formula  space group  method  result
Pd$_3$Pt$_2$Au$_4$  C2/m  DFT (r2SCAN)  mean Bader effective charge Q$_B$ of Pd 0.09 e; mean Bader effective charge Q$_B$ of Pt -0.12 e; mean Bader effective charge Q$_B$ of Au -0.01 e
RbCe$_2$S$_6$  Immm  r²SCAN+rVV10  mean Bader effective charge Q$_B$ of Rb 0.83 e; mean Bader effective charge Q$_B$ of Ce 1.92 e; mean Bader effective charge Q$_B$ of S -0.78 e
Sr$_2$ZnO$_3$  Pnma  DFT (r2SCAN)  mean Bader effective charge Q$_B$ of Sr 1.56 e; mean Bader effective charge Q$_B$ of Zn 1.15 e; mean Bader effective charge Q$_B$ of O -1.42 e
FrSc5Te8  C2/m  r²SCAN+rVV10  mean Bader effective charge Q$_B$ of Fr 0.80 e; mean Bader effective charge Q$_B$ of Sc 1.69 e; mean Bader effective charge Q$_B$ of Te -1.16 e